MgY₅Sc₄ (P4/mmm, no. 123) was studied in DFT-PBEsol, where its volume of the conventional unit cell (10 atoms) equals 271.0 Å³.